Simulation summary

| Formula | Symmetry | Case | Theory | Result |
|---|---|---|---|---|
| La2MgGeO6 | R-3 | at 300 K | r2SCAN meta-GGA | phonon frequency below which 50% of the heat is carried for a grain size of 100 nm 97 cm⁻¹; phonon frequency below which 90% of the heat is carried for a grain size of 100 nm 492 cm⁻¹ |
| MgAl2S4 | No. 166 | 300 K | r2SCAN+rVV10 | phonon frequency below which 50% of the heat is carried for a grain size of 100 nm 116 cm⁻¹; phonon frequency below which 90% of the heat is carried for a grain size of 100 nm 192 cm⁻¹ |
| Na2PtC2 | No. 164 | 300 K | r2SCAN meta-GGA | phonon frequency below which 50% of the heat is carried for a grain size of 100 nm 83 cm⁻¹; phonon frequency below which 90% of the heat is carried for a grain size of 100 nm 589 cm⁻¹ |
| BaGd2Te4 | No. 62 | 300 K | r2SCAN+rVV10 | phonon frequency below which 50% of the heat is carried for a grain size of 100 nm 38 cm⁻¹; phonon frequency below which 90% of the heat is carried for a grain size of 100 nm 90 cm⁻¹ |
| Ba2RhO4 | No. 142 | 300 K | r2SCAN meta-GGA | phonon frequency below which 50% of the heat is carried for a grain size of 100 nm 64 cm⁻¹; phonon frequency below which 90% of the heat is carried for a grain size of 100 nm 337 cm⁻¹ |
| Sr2BiScO6 | P21/c | at 300 K | r2SCAN meta-GGA | phonon frequency below which 50% of the heat is carried for a grain size of 100 nm 63 cm⁻¹; phonon frequency below which 90% of the heat is carried for a grain size of 100 nm 239 cm⁻¹ |
| CuPtO2 | No. 53 | 300 K | r2SCAN meta-GGA | phonon frequency below which 50% of the heat is carried for a grain size of 100 nm 91 cm⁻¹; phonon frequency below which 90% of the heat is carried for a grain size of 100 nm 190 cm⁻¹ |
| Sn3Se4 | No. 166 | 300 K | r2SCAN+rVV10 | phonon frequency below which 50% of the heat is carried for a grain size of 100 nm 46 cm⁻¹; phonon frequency below which 90% of the heat is carried for a grain size of 100 nm 80 cm⁻¹ |
| SrCu2O3 | No. 65 | 600 K | r2SCAN meta-GGA | phonon frequency below which 50% of the heat is carried for a grain size of 100 nm 98 cm⁻¹; phonon frequency below which 90% of the heat is carried for a grain size of 100 nm 275 cm⁻¹ |
| SrSnIrO6 | No. 163 | 600 K | r2SCAN meta-GGA | phonon frequency below which 50% of the heat is carried for a grain size of 100 nm 62 cm⁻¹; phonon frequency below which 90% of the heat is carried for a grain size of 100 nm 149 cm⁻¹ |
| TiMnNiAl | F-43m | at 300 K | r2SCAN meta-GGA | phonon frequency below which 50% of the heat is carried for a grain size of 100 nm 171 cm⁻¹; phonon frequency below which 90% of the heat is carried for a grain size of 100 nm 267 cm⁻¹ |
| CaTiF5 | No. 15 | 300 K | r2SCAN+U | phonon frequency below which 50% of the heat is carried for a grain size of 100 nm 106 cm⁻¹; phonon frequency below which 90% of the heat is carried for a grain size of 100 nm 407 cm⁻¹ |
| CsCl-type CsI | - | 300 K | r2SCAN+rVV10 | phonon frequency below which 50% of the heat is carried for a grain size of 100 nm 43 cm⁻¹; phonon frequency below which 90% of the heat is carried for a grain size of 100 nm 63 cm⁻¹ |
| ZrOTe | No. 129 | 600 K | r2SCAN+rVV10 | phonon frequency below which 50% of the heat is carried for a grain size of 100 nm 83 cm⁻¹; phonon frequency below which 90% of the heat is carried for a grain size of 100 nm 456 cm⁻¹ |
| spinel ZnIn2O4 | Fd-3m | at 300 K | r2SCAN meta-GGA | phonon frequency below which 50% of the heat is carried for a grain size of 100 nm 82 cm⁻¹; phonon frequency below which 90% of the heat is carried for a grain size of 100 nm 185 cm⁻¹ |
| KAlP4O12 | C2/m | at 300 K | r2SCAN meta-GGA | phonon frequency below which 90% of the heat is carried for a grain size of 100 nm 457 cm⁻¹ |
| CoAsS | No. 198 | 600 K | r2SCAN meta-GGA | phonon frequency below which 50% of the heat is carried for a grain size of 100 nm 117 cm⁻¹; phonon frequency below which 90% of the heat is carried for a grain size of 100 nm 202 cm⁻¹ |
| orthorhombic PrScO3 | - | 600 K | r2SCAN meta-GGA | phonon frequency below which 50% of the heat is carried for a grain size of 100 nm 70 cm⁻¹; phonon frequency below which 90% of the heat is carried for a grain size of 100 nm 291 cm⁻¹ |
| MnNbO4 | No. 12 | 600 K | r2SCAN+U | phonon frequency below which 50% of the heat is carried for a grain size of 100 nm 89 cm⁻¹; phonon frequency below which 90% of the heat is carried for a grain size of 100 nm 327 cm⁻¹ |
| Sr2AlO3F | No. 129 | 600 K | r2SCAN meta-GGA | phonon frequency below which 50% of the heat is carried for a grain size of 100 nm 110 cm⁻¹; phonon frequency below which 90% of the heat is carried for a grain size of 100 nm 492 cm⁻¹ |
| KCr(SO4)2 | No. 147 | 300 K | r2SCAN+U | phonon frequency below which 90% of the heat is carried for a grain size of 100 nm 366 cm⁻¹ |
| InGa2As3 | No. 9 | 600 K | r2SCAN+rVV10 | phonon frequency below which 50% of the heat is carried for a grain size of 100 nm 56 cm⁻¹; phonon frequency below which 90% of the heat is carried for a grain size of 100 nm 137 cm⁻¹ |
| La2NTeF | No. 119 | 300 K | r2SCAN meta-GGA | phonon frequency below which 50% of the heat is carried for a grain size of 100 nm 67 cm⁻¹; phonon frequency below which 90% of the heat is carried for a grain size of 100 nm 323 cm⁻¹ |
| Sr2CaS3 | No. 71 | 600 K | r2SCAN+rVV10 | phonon frequency below which 50% of the heat is carried for a grain size of 100 nm 83 cm⁻¹; phonon frequency below which 90% of the heat is carried for a grain size of 100 nm 158 cm⁻¹ |